DFT results

CdC4N2H4Cl2 [C2/m, #12], point defect v_N / r2SCAN+rVV10 with HSE06 band edges / zero-phonon line energy E_ZPL for capture of a hole by the defect with charge -1: 2.71 eV / reorganization energy for hole capture by the q = -1 defect: 0.60 eV / average phonon energy ⟨ħω⟩ for hole trapping at a defect of charge -1: 108 meV / classical energy barrier for hole capture by multiphonon emission at charge -1: 1.83 eV / PL peak position for radiative hole capture by the -1 charge state: 2.10 eV
Ta3LaO9 [Pnma, #62], point defect Ta_i / r2SCAN with HSE06 band edges (remark: further charges may be stable) / zero-phonon line energy E_ZPL for capture of a hole by the defect with charge +3: 2.74 eV / reorganization energy for hole capture by the q = +3 defect: 0.88 eV / average phonon energy ⟨ħω⟩ for hole trapping at a defect of charge +3: 59 meV / lower bound on the HR factor for hole capture at charge +3: 14.9 / classical energy barrier for hole capture by multiphonon emission at charge +3: 0.99 eV / PL peak position for radiative hole capture by the +3 charge state: 1.86 eV
BaZn3V2O8(OH)2 [R-3m], V vacancy / r2SCAN with HSE06 band edges (remark: By its imaginary polar vibration the perfect crystal would distort at 0 K, and these numbers are for the undistorted form) / zero-phonon line energy E_ZPL for capture of a hole by the defect with charge 0: 2.54 eV / reorganization energy for hole capture by the q = 0 defect: 2.08 eV / average phonon energy ⟨ħω⟩ for hole trapping at a defect of charge 0: 29 meV / classical energy barrier for hole capture by multiphonon emission at charge 0: 0.03 eV
BaP8 [P-1, #2], point defect v_P, site 2i at 0.1 0.38 0.67 / r2SCAN with HSE06 band edges (remark: further charges may be stable) / ZPL of the conduction-band-to-defect transition (initial charge state 0): 0.83 eV / relaxation energy E_rel (electron capture, initial charge 0): 0.20 eV / average phonon energy ⟨ħω⟩ for electron trapping at a defect of charge 0: 28 meV / lower bound on the electron–phonon coupling strength (Huang–Rhys S) for electron capture at defect charge 0: 7.0 / classical ΔEb for nonradiative electron capture at charge 0: 0.50 eV / peak emission energy Eem for electron capture at charge 0 (if radiative): 0.63 eV
ScSbSe3 [R3m, #160], point defect Pm_Sb / r2SCAN+rVV10 with HSE06 band edges (remark: further charges may be stable) / zero-phonon line energy E_ZPL for capture of a hole by the defect with charge -4: 0.68 eV / reorganization energy for hole capture by the q = -4 defect: 0.51 eV / average phonon energy ⟨ħω⟩ for hole trapping at a defect of charge -4: 11 meV / lower bound on the HR factor for hole capture at charge -4: 48.6 / classical energy barrier for hole capture by multiphonon emission at charge -4: 0.01 eV
AuRbSe [Cmcm, #63], point defect v_Se / r2SCAN+rVV10 with HSE06 band edges / zero-phonon line energy E_ZPL for capture of a hole by the defect with charge -2: 2.36 eV / reorganization energy for hole capture by the q = -2 defect: 0.69 eV / average phonon energy ⟨ħω⟩ for hole trapping at a defect of charge -2: 8 meV / lower bound on the HR factor for hole capture at charge -2: 86.2 / classical energy barrier for hole capture by multiphonon emission at charge -2: 1.01 eV / PL peak position for radiative hole capture by the -2 charge state: 1.67 eV
corundum (Al2O3), point defect Ru_i / HSE06 hybrid DFT (remark: further charges may be stable) / zero-phonon line energy E_ZPL for capture of a hole by the defect with charge +1: 5.42 eV / reorganization energy for hole capture by the q = +1 defect: 1.71 eV / average phonon energy ⟨ħω⟩ for hole trapping at a defect of charge +1: 81 meV / lower bound on the HR factor for hole capture at charge +1: 21.1 / classical energy barrier for hole capture by multiphonon emission at charge +1: 2.01 eV / PL peak position for radiative hole capture by the +1 charge state: 3.71 eV
AlAuSe2 [Ibam, #72], point defect v_Al / r2SCAN+rVV10 with HSE06 band edges / ZPL of the conduction-band-to-defect transition (initial charge state -2): 0.86 eV / relaxation energy E_rel (electron capture, initial charge -2): 0.28 eV / average phonon energy ⟨ħω⟩ for electron trapping at a defect of charge -2: 20 meV / lower bound on the electron–phonon coupling strength (Huang–Rhys S) for electron capture at defect charge -2: 14.1 / classical ΔEb for nonradiative electron capture at charge -2: 0.31 eV / peak emission energy Eem for electron capture at charge -2 (if radiative): 0.58 eV
Dy2O3 [Ia-3], Na on Dy's site, site 8a at 0 0 0 / DD-RSH-CAM (remark: further charges may be stable) / ZPL of the conduction-band-to-defect transition (initial charge state -1): 4.48 eV / relaxation energy E_rel (electron capture, initial charge -1): 1.47 eV / average phonon energy ⟨ħω⟩ for electron trapping at a defect of charge -1: 43 meV / lower bound on the electron–phonon coupling strength (Huang–Rhys S) for electron capture at defect charge -1: 34.1 / classical ΔEb for nonradiative electron capture at charge -1: 1.54 eV / peak emission energy Eem for electron capture at charge -1 (if radiative): 3.01 eV
Pr3Rb3P4S16 [P-1, #2], point defect N_S, site 2i at 0.45 0.1 0.38 / r2SCAN+rVV10 with HSE06 band edges (remark: further charges may be stable) / ZPL of the conduction-band-to-defect transition (initial charge state 0): 2.34 eV / relaxation energy E_rel (electron capture, initial charge 0): 0.90 eV / average phonon energy ⟨ħω⟩ for electron trapping at a defect of charge 0: 40 meV / lower bound on the electron–phonon coupling strength (Huang–Rhys S) for electron capture at defect charge 0: 22.4 / classical ΔEb for nonradiative electron capture at charge 0: 0.58 eV / peak emission energy Eem for electron capture at charge 0 (if radiative): 1.44 eV
Ag2ScInO4 [P-3m1], In vacancy / r2SCAN with HSE06 band edges (remark: further charges may be stable) / ZPL of the conduction-band-to-defect transition (initial charge state -2): 0.88 eV / relaxation energy E_rel (electron capture, initial charge -2): 0.46 eV / average phonon energy ⟨ħω⟩ for electron trapping at a defect of charge -2: 46 meV / lower bound on the electron–phonon coupling strength (Huang–Rhys S) for electron capture at defect charge -2: 9.8 / classical ΔEb for nonradiative electron capture at charge -2: 0.10 eV / peak emission energy Eem for electron capture at charge -2 (if radiative): 0.42 eV
SrSiO3 [Pm-3m], O vacancy / r2SCAN with HSE06 band edges (remark: further charges may be stable) / zero-phonon line energy E_ZPL for capture of a hole by the defect with charge +1: 3.33 eV / reorganization energy for hole capture by the q = +1 defect: 1.45 eV / average phonon energy ⟨ħω⟩ for hole trapping at a defect of charge +1: 75 meV / lower bound on the HR factor for hole capture at charge +1: 19.3 / classical energy barrier for hole capture by multiphonon emission at charge +1: 0.61 eV / PL peak position for radiative hole capture by the +1 charge state: 1.88 eV
ZnMgSe2 [Pmn21, #31], point defect Zn_Se, site 2a at 0 0.43 0.13 / r2SCAN+rVV10 with HSE06 band edges / ZPL of the conduction-band-to-defect transition (initial charge state +2): 1.60 eV / relaxation energy E_rel (electron capture, initial charge +2): 0.66 eV / average phonon energy ⟨ħω⟩ for electron trapping at a defect of charge +2: 17 meV / lower bound on the electron–phonon coupling strength (Huang–Rhys S) for electron capture at defect charge +2: 39.5 / classical ΔEb for nonradiative electron capture at charge +2: 0.33 eV / peak emission energy Eem for electron capture at charge +2 (if radiative): 0.94 eV
MgZrN2 [I41/amd], Mg vacancy / r2SCAN with HSE06 band edges / zero-phonon line energy E_ZPL for capture of a hole by the defect with charge +3: 0.83 eV / classical energy barrier for hole capture by multiphonon emission at charge +3: 0.00 eV
monoclinic HfO2, point defect Nb_Hf / r2SCAN with HSE06 band edges / zero-phonon line energy E_ZPL for capture of a hole by the defect with charge 0: 3.62 eV / reorganization energy for hole capture by the q = 0 defect: 0.76 eV / average phonon energy ⟨ħω⟩ for hole trapping at a defect of charge 0: 76 meV / lower bound on the HR factor for hole capture at charge 0: 10.0 / PL peak position for radiative hole capture by the 0 charge state: 2.86 eV
SnPt2S6 [C2/m, #12], point defect Sn_S, site 4i at 0.32 0 0.42 / r2SCAN+rVV10 with HSE06 band edges (remark: further charges may be stable) / zero-phonon line energy E_ZPL for capture of a hole by the defect with charge -1: 1.15 eV / reorganization energy for hole capture by the q = -1 defect: 0.09 eV / PL peak position for radiative hole capture by the -1 charge state: 1.05 eV / emission linewidth at 300 K for hole capture by the -1 charge state: 0.16 eV